First-principles data

When LiCu2TaTe4 (space group P-42m) is calculated with DFT-r2SCAN, the total magnetic moment is 0.00 μB per formula unit. When ZnCrF6 (space group R-3) is calculated with MS-B86bl, the total magnetic moment is 2.0 μB per formula unit. When Cu2F2Na2O7P2 (space group C2/c, monoclinic) is calculated with DFT-r2SCAN, the total magnetic moment is 0.00 μB per formula unit. When BeCaHP (space group P3m1, trigonal) is calculated with DFT-r2SCAN, the total magnetic moment is 0.00 μB per formula unit. When F5Fe4O3 (space group Cmcm, orthorhombic) is calculated with r2SCAN+U, the total magnetic moment is 1.00 μB per formula unit. When MnCo2Ni (space group Pmm2) is calculated with DFT-PBE (remark: another spin order may be lower), the total magnetic moment is 5.77 μB per formula unit. When Ge4La2MnNi3 (space group P-4m2, tetragonal) is calculated with DFT-PBEsol (remark: other calculations of this phase find no net moment), the total magnetic moment is 2.45 μB per formula unit. When MgInO2 (space group P42/mmc) is calculated with DFT-r2SCAN, the total magnetic moment is 0.00 μB per formula unit. We ran DFT-HSE06 on Co3FeNi8 (space group P-31m, trigonal) and found that its total magnetic moment is 14.98 μB per formula unit. We ran DFT-r2SCAN on Cs2Nb5O8 (space group P4/mmm, tetragonal) and found that its total magnetic moment is 0.00 μB per formula unit. We ran r2SCAN+rVV10 on RuAs (space group Pnma) and found that its total magnetic moment is 0.00 μB per formula unit. When FeNiSn2Ti2 (space group P-4m2, tetragonal) is calculated with DFT-r2SCAN (remark: the magnetic order is undecided), the total magnetic moment is 0.00 μB per formula unit. We ran DFT-r2SCAN on GeO8V3 (space group Immm, orthorhombic) (remark: another spin order may be lower) and found that its total magnetic moment is 3.0 μB per formula unit. We ran DFT-r2SCAN on CuP4Si3 (space group I-42m, tetragonal) and found that its total magnetic moment is 0.00 μB per formula unit. We ran DFT-r2SCAN on Ir5Pt (space group P4/mmm, tetragonal) and found that its total magnetic moment is 0.00 μB per formula unit. When Ag2GeHgSe3Te (space group Cm, monoclinic) is calculated with r2SCAN+rVV10, the total magnetic moment is 0.00 μB per formula unit. We ran DFT-r2SCAN on AsGe2In (space group I-42d, tetragonal) and found that its total magnetic moment is 0.00 μB per formula unit. When Sr2FeTaO6 (space group Fm-3m) is calculated with LAK (remark: not the ground state), the total magnetic moment is 5.0 μB per formula unit. When LiPd6Al (space group Fm-3m) is calculated with DFT-r2SCAN, the total magnetic moment is 0.00 μB per formula unit. When FeLiO2 (space group R-3m, rhombohedral) is calculated with DFT-r2SCAN (remark: other calculations of this phase find no net moment), the total magnetic moment is 5.00 μB per formula unit. We ran DFT-r2SCAN on Ba2CoO6Se (space group Fm-3m, cubic) (remark: another spin order may be lower) and found that its total magnetic moment is 3.01 μB per formula unit. When F6HfPd (space group Fm-3m, cubic) is calculated with DFT-r2SCAN, the total magnetic moment is 0.00 μB per formula unit. We ran DFT (LDA) on ScRu2In (space group Fm-3m) and found that its total magnetic moment is 0.00 μB per formula unit. When Co2SiO4 (space group Imma) is calculated with r2SCAN+U, the total magnetic moment is 0.00 μB per formula unit.